First-principles data

When TaNaN₂ (space group No. 166) is calculated with r2SCAN meta-GGA, the electron density-of-states effective mass is 1.7 m_e, the conduction band effective density of states N_c at 300 K is 5.6e+19 per cm³, the energy difference between the first and second conduction bands is 2.82 eV, the hole mass is 0.44 m_e, the valence-band density-of-states effective mass is 1.5 m_e and the VB effective density of states at 300 K is 4.8e+19 per cm³.
When UCaSr₂N₄ (space group No. 10) is calculated with r2SCAN meta-GGA, the electron density-of-states effective mass is 7.8 m_e, the conduction band effective density of states N_c at 300 K is 5.5e+20 per cm³, the energy difference between the first and second conduction bands is 0.09 eV, the hole mass is 1.2 m_e, the valence-band density-of-states effective mass is 1.3 m_e and the VB effective density of states at 300 K is 3.6e+19 per cm³.